Task: estimate the vdW-DF-C09 result for ordered HgS0.75Se0.25 (I4/mmm, tetragonal).
Answer: heat of formation -0.48 eV atom⁻¹

Q: What does DFT (r2SCAN) give for TiTaC2 (R-3m)?
A: The bare conduction-electron plasma energy Ep is 6.34 eV, the minimum unscreened plasma energy over polarizations is 6.29 eV, the lowest volume plasmon energy Ep is 23.38 eV, the percentage of solar radiation absorbed by an opaque slab is 47 %, the VLT (10 nm film) is 47 % and the hyperbolic window width is 0.00 eV.